First-principles data

| formula | theory | Φ$_{Bn}$ [eV] |
|---|---|---|
| TiAl(101)–Hf-terminated SrHfO$_3$(010) (orthorhombic perovskite structure) interface | r2SCAN+rVV10 with HSE06 band edges | 1.88 |